DFT results

| Compound | Functional | Remark | Vibrational entropy S<sub>vib</sub> at 300 K [k_B per atom] | Zero point energy E<sub>ZP</sub> [meV atom⁻¹] |
|---|---|---|---|---|
| (SiO<sub>2</sub>)<sub>0.87</sub>(Y<sub>2</sub>O<sub>3</sub>)<sub>0.13</sub> glass | r2SCAN+rVV10 | a learned potential made the glass | 1.89 | 95.6 |